r2SCAN+rVV10 with HSE06 band edges predicts that Te-site I in BaTe$_{3}$ (barium tritelluride) (P-42$_{1}$m, #113) (Wyckoff 4e, x = 0.2, y = 0.7, z = 0.5) (remark: further charges may be stable) has a PL band width W(300 K) for hole capture by the 0 state of 0.34 eV.